{"formula": "TiMo2Cr", "sg": "P4/mmm", "xc": "WC", "conventional cell volume [Å³]": 57.29, "number of formula units Z": 1}
{"formula": "Hf4InC2As", "sg": "P-6m2", "xc": "DFT (PBEsol)", "cell volume (8 atoms) [Å³]": 130.8}
{"formula": "Ti3TaN", "sg": "Pm-3m", "xc": "DFT (PBEsol)", "unit-cell volume [Å³]": 70.34, "number of formula units Z": 1}
{"formula": "InWN3", "sg": "Cmme", "xc": "r2SCANh", "unit cell volume [Å³]": 388.2, "number of atoms in the cell": 20}